{"compound": "SnTiGaCl6", "space_group": "C2", "method": "r2SCAN+U+rVV10", "cell volume V [Å³]": 494.1, "number of atoms in the cell": 18}
{"compound": "SnSc7", "space_group": "P-6m2", "method": "PBE", "volume of the conventional unit cell [Å³]": 191.4, "number of formula units Z": 1}
{"compound": "Al4RhSrSi2", "space_group": "P4/mmm", "method": "PBEsol", "conventional cell volume (8 atoms) [Å³]": 145.0, "volume per atom [Å³]": 18.13}
{"compound": "beta1-Ni3Si", "method": "PBEsol", "volume of the unit cell (Z = 1) [Å³]": 41.45, "volume per atom [Å³]": 10.36}
{"compound": "SnSiGe2", "space_group": "P-4m2", "method": "PBEsol", "unit cell volume [Å³]": 98.49, "number of formula units Z": 1}
{"compound": "Sc3N", "space_group": "I4/mmm", "method": "r2SCAN", "volume of the conventional unit cell [Å³]": 725.2, "number of atoms in the cell": 40}
{"compound": "ordered Ga0.2Al0.8", "space_group": "I4/m", "method": "r2SCAN", "unit cell volume [Å³]": 160.7, "number of atoms in the cell": 10}
{"compound": "chalcopyrite MgGeP2", "method": "PBEsol", "unit cell volume [Å³]": 350.6, "number of formula units Z": 4}
{"compound": "AuPdRb2F6", "space_group": "Fm-3m", "method": "PBEsol", "unit-cell volume [Å³]": 657.8, "number of atoms in the cell": 40}
{"compound": "CsRbSe", "space_group": "P4/nmm", "method": "r2SCAN", "cell volume V (Z = 2) [Å³]": 257.2}
{"compound": "PbAuPdZr", "space_group": "F-43m", "method": "TM", "unit-cell volume [Å³]": 310.5, "number of formula units Z": 4}
{"compound": "LiTlCaO3", "space_group": "C2/m", "method": "r2SCAN", "cell volume V (Z = 4) [Å³]": 304.8}
{"compound": "Ti2ZrLuP2", "space_group": "I4mm", "method": "r2SCAN+D3(BJ)", "unit cell volume [Å³]": 201.2, "number of formula units Z": 2}
{"compound": "HfCu2I6", "space_group": "P21/c", "method": "r2SCAN+D4", "conventional cell volume [Å³]": 644.0, "number of atoms in the cell": 18, "volume per atom [Å³]": 35.78}
{"compound": "Nb3SiTe6", "space_group": "Pnma", "method": "r2SCAN+rVV10", "unit cell volume [Å³]": 1046, "number of formula units Z": 4, "volume per atom [Å³]": 26.15}
{"compound": "Zn2La3Ge4", "space_group": "C2/m", "method": "r2SCAN", "unit cell volume [Å³]": 414.7, "number of atoms in the cell": 18, "volume per atom [Å³]": 23.04}
{"compound": "Al2Cd3O6", "space_group": "R3m", "method": "MACE-MPA-0 (machine-learned potential)", "cell volume (hexagonal axes) [Å³]": 425.5, "number of formula units Z": 3, "volume per atom [Å³]": 12.89}
{"compound": "Ru5NiIr5Co", "space_group": "Imm2", "method": "PBEsol", "unit cell volume (24 atoms) [Å³]": 316.8, "volume per atom [Å³]": 13.20}
{"compound": "CuCo5Ag2", "space_group": "Cmmm", "method": "PBEsol", "unit cell volume (16 atoms) [Å³]": 193.8}
{"compound": "Li2ReCl6", "space_group": "C2/m", "method": "r2SCAN+rVV10", "unit-cell volume (36 atoms) [Å³]": 781.9, "volume per atom [Å³]": 21.72}
{"compound": "Al2InGaO6", "space_group": "P-6m2", "method": "SevenNet-0+D3(BJ) (machine-learned potential)", "unit cell volume [Å³]": 109.9, "number of formula units Z": 1, "volume per atom [Å³]": 10.99}
{"compound": "PdYSi", "space_group": "P63/mmc", "method": "LDA", "unit-cell volume (Z = 2) [Å³]": 110.1, "volume per atom [Å³]": 18.35}
{"compound": "NbLiB4", "space_group": "Pmmm", "method": "r2SCAN", "unit-cell volume [Å³]": 53.10, "number of atoms in the cell": 6, "volume per atom [Å³]": 8.850}
{"compound": "CoRbCsH5", "space_group": "P21/m", "method": "PBEsol", "volume of the conventional unit cell (16 atoms) [Å³]": 267.0}